| compound | symmetry | functional | remark | unit cell volume (12 atoms) [Å³] | volume per atom [Å³] |
|---|---|---|---|---|---|
| orthorhombic Ir2MoNbSi2 | Pmc2_1, #26 | DFT (PBE) | doubtful | 177.4 | 14.79 |